First-principles data

formula; symmetry; case; method; remark; energy relative to the P21/m ordering [meV/atom]
SnPTe3; Pm, No. 6; ordered, space group Pm, 67% unlike pairs; PBEsol; doubtful; 20.13